crystal & space group & method & net spin moment [μB/atom] \\
\hline
perovskite CoKF$_3$ & No. 221 & r2SCAN+U & 0.0 \\
orthorhombic K₂Te₂Zn & Ibam & DFT (r2SCAN) & 0.0 \\
tetragonal Zr$_2$Si & No. 140 & DFT (PBEsol) & 0.0 \\
orthorhombic CrAlBeO$_4$ & No. 62 & r2SCAN+U & 0.0 \\
orthorhombic Rh$_2$Ni & No. 63 & DFT (r2SCAN) & 0.7 \\
A15 Nb$_3$Ge & - & PBE+D3 & 0.0 \\
rhombohedral PtNiBa$_2$ & No. 160 & r2SCAN+rVV10 & 0.0 \\
Ta6MnRu5 & Immm & DFT (r2SCAN) & 0.0 \\